At the DFT (r2SCAN) level, LaPd₃Zn₂ (P6/mmm, no. 191) shows a number of 5d electrons per lanthanum atom in filled states of 2.1, an EF-referenced center of mass of the occupied La 5d partial DOS of -2.86 eV, a number of 4f electrons per lanthanum atom in filled states of 0.2, an EF-referenced center of mass of the occupied La 4f partial DOS of -2.09 eV, a number of 4d electrons per palladium atom in filled states of 9.4 and an EF-referenced center of mass of the occupied Pd 4d partial DOS of -3.24 eV.

According to rVV10, LaPtI (P-3m1) (+2.25% biaxial strain in the (0001) plane) has a wavenumber of the lowest-lying optical phonon at the Brillouin zone centre (negative if imaginary) of 42.32 cm-1.

According to hybrid DFT (HSE06), B substituting for Si at the WSi₂(110)/Si(111) interface (1.95 × 10¹⁴ atoms per square centimeter) (remark: the contact is strongly strained; the reference site may not be converged; a lone dopant may differ; an idealized interface; the same calculation in r2SCAN failed its lab check) has a segregation energy relative to bulk silicon of -1.59 eV, a segregation energy from bulk WSi₂ of -1.62 eV and an impurity energy in bulk WSi₂ relative to bulk silicon of 0.03 eV.

According to mBEEF, Zn₂SiO₄ (I4̄2m, no. 121) (ε_[001] = -0.5%, uniaxial) has an E_strain of 0.080 meV/atom and a uniaxial normal stress (compression negative) of -0.150 GPa.

At the r²SCAN+rVV10 level, Ba₄AuI₂Br (P2/m, no. 10) shows a NN Ba–Au separation of 3.23 Å, a NN Ba–Br separation of 3.36 Å and a NN Ba–I separation of 3.52 Å.

According to DFT-PBEsol, HfMo₂O (Cmmm, no. 65) has a wavenumber of the lowest-lying optical phonon at the Brillouin zone centre (negative if imaginary) of -92.01 cm-1.

At the G0W0+BSE level, BaZrF₆ (Fm3̄m, no. 225) shows a binding energy of the lowest Q = 0 exciton of 3.876 eV, a first bright exciton energy EX of 7.391 eV and an index of refraction n at a wavelength of 589 nm accounting for electron-hole attraction of 1.398.

According to DFT (r2SCAN), Ga₅P₃Te₂S (Pmm2, no. 25) (at a temperature of 300 K) has a lattice thermal conductivity κL of an individual 100 nm crystallite along the a axis of 8.5 W/(m K), a b-axis lattice thermal conductivity of a single 100 nm grain of 4.8 W/(m K) and a c-axis κph within one 100 nm crystallite of 3.6 W/(m K).

At the r²SCAN+rVV10 with HSE06 band edges level, ZrO₂(111) [Fm3̄m] covered by CdBr₂(0001) [P6₃mc] [4H polytype] shows an Ev(CdBr₂) - Ev(ZrO₂) of -0.0808 eV and an Ec(CdBr₂) - Ec(ZrO₂) of -1.19 eV.

At the PET-OMat-S (machine-learned potential) level, HfTiMnRu (P4mm, no. 99) (remark: without LO-TO splitting) shows an ω_max(Γ) of 299 cm-1.

According to r²SCAN+rVV10, Zr₂I₃Cl₃ (P6̄2m, no. 189) has an energy above the convex hull of 22 meV/atom, a cohesive energy of the solid of 4.12 eV atom⁻¹, a mass density of 3.98 g cm⁻³ and a SOC-corrected formation energy of -1.583 eV atom⁻¹.

According to DFT (r2SCAN), Mg5YAg6 (P2/m) has a unit-cell parameter a of 4.797 Å, a b-axis length of 6.718 Å, a c of 7.523 Å, a mass density of 6.183 g cm⁻³, a mean NN distance of 2.851 Å and a β angle of the conventional unit cell of 108.2 °.

At the PBE0 level, CsKGaInCl₆ (R3, no. 146) shows a calculated smallest valence-to-conduction band gap at the same k-point of 3.738 eV.

According to DFT (r2SCAN), Ag₃VTe₄ (P4̄3m, no. 215) (+1% (110) biaxial strain) has an E_strain of 0.616 meV/atom and a half-trace of the in-plane stress tensor (compression negative) of 0.299 GPa.

According to DFT (r2SCAN), the Ta₃Hf/ZrO₂ interface (remark: a learned potential made the glass; this method failed a lab check: effective work function on HfO₂) has an effective work function (EWF) of 3.871 eV.

According to hybrid DFT (HSE06), CaAl₂Se₂S₂ (001) (Cccm, no. 66) (terminated by a half layer of Ca, with Se beneath, from the bulk band edges) has a surface ionisation energy of 5.32 eV.